According to r²SCAN+D3(BJ)-ATM, Fr2PBr5 in I4mm has a cell volume of 639.0 Å³ and a number of formula units Z of 2.

According to r²SCAN+rVV10, Sr2PtCl8 in C2/m has a volume of the unit cell of 633.6 Å³ and a number of atoms in the cell of 22.

At the r²SCAN-L level, ScIrCoAl in F-43m shows a unit-cell volume (Z = 4) of 227.2 Å³.

According to DFT (r2SCAN), TiNiCu2 in I4/mmm has a volume of the conventional unit cell of 97.68 Å³ and a number of formula units Z of 2.

At the PBE+D3(BJ) level, CdZn3SeSTe2 in Cm shows a unit-cell volume (16 atoms) of 419.2 Å³.

According to DFT (r2SCAN), Ga3P2As in P3m1 has a cell volume of 127.8 Å³, a number of formula units Z of 1 and a volume per atom of 21.31 Å³.

According to r²SCAN+U, CsNi4F12 in R3 has a unit cell volume (hexagonal axes, 51 atoms) of 760.9 Å³.

According to DFT (r2SCAN), Ir2TlAs2 in I4/mmm has a volume of the conventional unit cell (10 atoms) of 216.0 Å³.

According to rVV10, Cr2MoS2Se4 in P3m1 has a volume of the conventional unit cell of 177.5 Å³ and a number of atoms in the cell of 9.

According to r²SCAN+rVV10, K2CdPb in Cmcm has a volume of the unit cell of 601.3 Å³, a number of atoms in the cell of 16 and a volume per atom of 37.58 Å³.

At the DFT (r2SCAN) level, hcp In in P6_3/mmc shows a cell volume (2 atoms) of 53.07 Å³.

According to DFT-PBE, A15 Ta3Au has a volume of the unit cell of 143.7 Å³ and a number of atoms in the cell of 8.

At the RPBE level, InAlPAs in Pmn21 shows a unit cell volume of 202.8 Å³ and a number of atoms in the cell of 8.

According to DFT-PBEsol, Co2Ni2AsP in Imma has a cell volume V (24 atoms) of 274.2 Å³.

At the DFT (r2SCAN) level, MgInSi in P-1 shows a unit cell volume (72 atoms) of 1586 Å³.

At the MACE-MPA-0 (machine-learned potential) level, ScInGa2Al2N6 in Cm shows a cell volume V of 299.3 Å³, a number of atoms in the cell of 24 and a volume per atom of 12.47 Å³.

At the hybrid DFT (HSE06) level, In2Al5Sb7 in R3m shows a conventional cell volume (hexagonal axes, 42 atoms) of 1298 Å³ and a volume per atom of 30.91 Å³.

At the AM05 level, TiNbPt4Al2 in P4/mmm shows a conventional cell volume (8 atoms) of 119.6 Å³.

At the DFT (r2SCAN) level, BaGaAlO4 in C2 shows a unit cell volume of 430.1 Å³ and a number of formula units Z of 4.

According to SevenNet-l3i5 (machine-learned potential), Hf4C3N in R-3m has a unit cell volume (hexagonal axes) of 297.0 Å³ and a number of formula units Z of 3.

At the DFT (r2SCAN) level, Rb2YScSe3S in Pm shows a unit cell volume (8 atoms) of 226.8 Å³.

At the DFT (r2SCAN) level, smithite (AgAsS2) in C2/c shows a unit cell volume (Z = 24) of 2060 Å³.

At the EAM (force field) level, Fe2CoNi in P4/mmm (remark: doubtful: it relaxed to a cell whose proportions differ from the given one's by over 8%) shows a conventional cell volume (12 atoms) of 137.5 Å³ and a volume per atom of 11.46 Å³.

According to DFT-PBEsol, Cs2CdSeSO6 in R3m has a unit-cell volume (hexagonal axes) of 591.9 Å³ and a number of atoms in the cell of 33.

At the DFT (r2SCAN) level, NaPF6 in P312 shows a conventional cell volume of 98.72 Å³ and a number of formula units Z of 1.

According to DFT (r2SCAN), NbMoBC in Cmcm has a conventional cell volume (Z = 4) of 173.0 Å³ and a volume per atom of 10.81 Å³.

At the DFT-PBEsol level, AlB2P3 in P3m1 shows a unit cell volume (Z = 1) of 85.49 Å³.

According to DFT (LDA), CsMgAgSe2 in Cmme has a cell volume V (20 atoms) of 552.2 Å³ and a volume per atom of 27.61 Å³.

At the DFT-PBE level, PbSnSSe in P4/mmm shows a cell volume of 110.2 Å³, a number of formula units Z of 1 and a volume per atom of 27.55 Å³.

According to DFT (r2SCAN), Re2Tc5Os2Ge in Amm2 has a conventional cell volume of 285.0 Å³ and a number of formula units Z of 2.

At the DFT (r2SCAN) level, SrNi2RuGa4 in R-3m shows a cell volume (hexagonal axes, Z = 3) of 408.5 Å³ and a volume per atom of 17.02 Å³.

At the DFT (r2SCAN) level, Rb5DyO4 in Pmmn shows a unit cell volume (Z = 2) of 502.2 Å³.